TaCoIrAl5 in No. 1 was studied in MACE-MPA-0 (machine-learned potential) (remark: doubtful: it relaxed to a cell whose proportions differ from the given one's by over 8%), where its unit cell volume equals 347.4 Å³, its number of atoms in the cell equals 24 and its volume per atom equals 14.48 Å³.
Within PET-MAD-S 1.6 (machine-learned potential), NaNbO2 in No. 194 is found to have a unit cell volume (8 atoms) of 87.58 Å³.
lanthanum orthoantimonate in No. 14 was studied in HSE06, where its unit cell volume equals 328.1 Å³, its number of atoms in the cell equals 24 and its volume per atom equals 13.67 Å³.
Within r2SCAN, Rh4Pd4Ge in I4/mmm is found to have a cell volume of 257.0 Å³ and a number of atoms in the cell of 18.
Within r2SCAN, SrMg2Ge2 in No. 139 is found to have a conventional cell volume of 233.7 Å³, a number of formula units Z of 2 and a volume per atom of 23.37 Å³.
Within r²SCAN+SOC, Fr3HF2 in No. 164 is found to have a unit cell volume (Z = 1) of 183.5 Å³.
Zr5In in Cmmm was studied in LDA, where its conventional cell volume equals 255.2 Å³, its number of formula units Z equals 2 and its volume per atom equals 21.27 Å³.
Ta2WZrC4 in Cmmm was studied in r2SCAN, where its unit cell volume (16 atoms) equals 180.7 Å³.
Within EAM (force field), Co4Ni5Pt in No. 38 is found to have a cell volume V of 224.6 Å³ and a number of formula units Z of 2.
LaIrPt in No. 74 was studied in LDA, where its unit cell volume (12 atoms) equals 221.9 Å³.
ZnSc2S4 in Fd-3m was studied in rVV10, where its unit-cell volume equals 1178 Å³, its number of atoms in the cell equals 56 and its volume per atom equals 21.04 Å³.
GeSi9 in No. 82 was studied in HSE06, where its volume of the conventional unit cell (20 atoms) equals 407.4 Å³ and its volume per atom equals 20.37 Å³.
Li2V3O5 in No. 12 was studied in r²SCAN+U, where its cell volume V (20 atoms) equals 180.4 Å³.
Within r2SCAN, Ag24Mg7CrF48 in No. 2 is found to have a conventional cell volume (Z = 1) of 1058 Å³.
Within r²SCAN+rVV10, Bi2CdSe4 in C2/m is found to have a cell volume V (28 atoms) of 768.6 Å³.
vacancy-ordered double perovskite Rb2SeBr6 was studied in r2SCAN, where its unit cell volume equals 1199 Å³ and its number of formula units Z equals 4.
Within PBEsol, cobalt disilicide in No. 64 is found to have a conventional cell volume of 292.3 Å³ and a number of atoms in the cell of 24.
Within HSE06, Sc2TiRu3Si3 in Amm2 is found to have a unit-cell volume (18 atoms) of 264.4 Å³ and a volume per atom of 14.69 Å³.
InGa5B2Sb8 in No. 160 was studied in PBEsol, where its cell volume (hexagonal axes, 48 atoms) equals 1273 Å³.
Within PET-OMat-S (machine-learned potential), Ti6NiAl in No. 200 is found to have a unit cell volume of 126.9 Å³ and a number of atoms in the cell of 8.
NaIBr in No. 12 was studied in r²SCAN+rVV10, where its unit cell volume equals 395.0 Å³ and its number of atoms in the cell equals 12.
Within RPBE, titanium dioxide in No. 137 is found to have a cell volume V of 64.70 Å³ and a number of formula units Z of 2.
germanium monoxide in No. 225 was studied in r²SCAN+rVV10, where its conventional cell volume (Z = 4) equals 104.7 Å³.
LiNi5O5F in P4/mmm was studied in r²SCAN+U, where its unit cell volume equals 108.7 Å³, its number of formula units Z equals 1 and its volume per atom equals 9.060 Å³.